Li₂MgC₂O₆ (R-3m)
functional: DFT-PBEsol
min. optical phonon freq. at Γ (imag. as negative): -214.6 cm⁻¹

CdZn4S3Te2 (R3m), +1.5% biaxial strain in the (11-20) plane, other dimensions held
functional: DFT-HSE06
min. optical phonon freq. at Γ (imag. as negative): 30.91 cm⁻¹

AgInSn₂ (P4/mmm), +2.25% shear strain between [100] and [001]
functional: HISS
min. optical phonon freq. at Γ (imag. as negative): 25.74 cm⁻¹

AgZn₃InO₅ (P1)
functional: DFT-PBEsol
min. optical phonon freq. at Γ (imag. as negative): 42.21 cm⁻¹

Ba₂Zn₂SiSn (P-6m2)
functional: vdW-DF
min. optical phonon freq. at Γ (imag. as negative): 53.87 cm⁻¹

AuGeAs (R3m)
functional: PET-OMat-S (machine-learned potential)
min. optical phonon freq. at Γ (imag. as negative): 72.26 cm⁻¹

Sc₂Ru₃Ir (R-3m)
functional: DFT-r2SCAN
min. optical phonon freq. at Γ (imag. as negative): 64.93 cm⁻¹

CuAsS (P-3m1)
functional: DFT (LDA)
min. optical phonon freq. at Γ (imag. as negative): 52.74 cm⁻¹

MgCd₂HgSe₄ (I-42m), +1.2% biaxial strain in the (001) plane
functional: PET-MAD-S 1.6 (machine-learned potential)
min. optical phonon freq. at Γ (imag. as negative): 35.16 cm⁻¹

YGaTe₃ (Cmc2₁)
functional: PET-OMat-S+D3(BJ) (machine-learned potential)
min. optical phonon freq. at Γ (imag. as negative): 27.34 cm⁻¹

Sc4SeS4 (C2/m)
functional: PET-MAD-S 1.6 (machine-learned potential)
min. optical phonon freq. at Γ (imag. as negative): 111.3 cm⁻¹

CdHgSe2 (Cm)
functional: DFT-PBEsol
min. optical phonon freq. at Γ (imag. as negative): 21.43 cm⁻¹

Ag8CuNi (Cmmm)
functional: EAM (force field)
min. optical phonon freq. at Γ (imag. as negative): 69.58 cm⁻¹

wurtzite InSb (P63mc), +4.5% shear strain between [0001] and [1-100]
functional: DFT-PBEsol
min. optical phonon freq. at Γ (imag. as negative): 27.71 cm⁻¹

hcp aluminium (P6₃/mmc)
functional: HISS
min. optical phonon freq. at Γ (imag. as negative): 151.1 cm⁻¹

Ti₂W₃O₁₂ (Pbcn)
functional: DFT-PBEsol
min. optical phonon freq. at Γ (imag. as negative): 45.45 cm⁻¹